DFT results

crystal  symmetry  functional  remark  energy of mixing from Cs2Li2TiTe4 and Cs2Ag2TiTe4 in the C222 structure [meV/atom]
Cs2LiAgTiTe4  P2, #3  HSE06  doubtful: it includes the strain energy of another functional's geometry  0.367